We ran r2SCAN meta-GGA on triclinic Sn5O2(PO4)2 (P-1) and found that its pressure coefficient of the band gap dE_g/dP is -153 meV/GPa, its theoretical volume deformation potential of the band gap aV is 2.61 eV, its theoretical volume deformation potential of the minimum direct band gap is 2.61 eV and its bulk modulus of elasticity is 17.0 GPa.

We ran r2SCAN+rVV10 on LiCa2CeTe4 (P2/m) and found that its DOS-weighted average of E − E_VBM over occupied Te 5p states is -2.13 eV.

We ran HSE06 hybrid DFT on a random alloy of Fe0.75In1.25O3 (R-3c) and found that its theoretical VBM–CBM gap is 3.33 eV.

When tetragonal GdDyCu2O2Se2 (P4mm) is calculated with HSE06 hybrid DFT (remark: 4f levels left out), the theoretical VBM–CBM gap is 2.41 eV.

We ran CAM-B3LYP on zinc-blende beryllium selenide (F-43m) and found that its theoretical Eg^dir is 8.500 eV. Measurements on it find a smallest direct gap of 5.5 eV (zincblende, direct gap at zone centre).

When orthorhombic La2Pt2Si3Ge (Amm2) is calculated with PET-MAD-S 1.6 (machine-learned potential), the bulk modulus B is 95 GPa.

When monoclinic C12H17NS2 (P21) is calculated with r2SCAN+rVV10 shifted to the HSE06 gap, the principal refractive index at 589 nm (axis inclined 42° to c) is 1.76, the refractive index for 589 nm light polarised parallel to the b-axis is 1.78 and the refractive index for 589 nm light polarised at an angle of 26° to the a-axis is 1.92.

We ran rVV10 on trigonal In2GeSb2Te7 (P-3m1) and found that its volume is 32.5 Å³ per atom.

We ran r2SCAN+rVV10 on rhombohedral Th2OsI (R-3m) and found that its volume is 31.1 Å³ per atom.

We ran r2SCAN + spin-orbit coupling on electrons in hexagonal La3ZnAlS7 (P63) and found that its Seebeck coefficient (1e+18 cm⁻³ doping, 300 K) is -587 μV K⁻¹, its Seebeck coefficient (1e+19 cm⁻³ doping, 300 K) is -389 μV K⁻¹ and its Seebeck coefficient (1e+20 cm⁻³ doping, 300 K) is -195 μV K⁻¹.

When monoclinic Ca2ZnPN (P21/m) is calculated with r2SCAN meta-GGA, the ε_inf is 7.29, the ionic dielectric constant ε_ion is 8.79, the real part of the refractive index is 2.70, the double refraction is 0.323, the below-gap reflectance is 0.211 and the electronic part of the polarisability (αel) is 15.1 Å³ per formula unit.

We ran r2SCAN meta-GGA on monoclinic Sn2P3O10 (P21/m) and found that its minimum phosphorus–oxygen bond distance d_min is 1.50 Å and its minimum tin–oxygen bond distance d_min is 2.08 Å.